| Crystal | Space group | Functional | ΔE_coh (DMC − DFT) [eV atom⁻¹] |
|---|---|---|---|
| AsSCl | P21/c | diffusion Monte Carlo on cohesion (with LDA's fixed nodes, against r2SCAN+rVV10) | -0.13 |
| Be₁₃C₅N₂ | P3̄m1, #164 | diffusion Monte Carlo on cohesion (with LDA's fixed nodes, against r2SCAN) | -0.27 |
| Mg4(BH4)(BO3)2F | P2 | diffusion Monte Carlo on cohesion (with LDA's fixed nodes, against r2SCAN+rVV10) | -0.04 |
| AlSiSe₃ | P3̄1m, #162 | diffusion Monte Carlo on cohesion (with LDA's fixed nodes, against r2SCAN+rVV10) | -0.12 |